We ran PBEsol+DMFT on IrV₇ [No. 139] and found that its largest lasting magnetic moment of any d shell in the paramagnetic regime is 0.275 μ_B, its maximum equal-time d-shell moment is 1.901 μ_B and its mass enhancement factor is 1.268.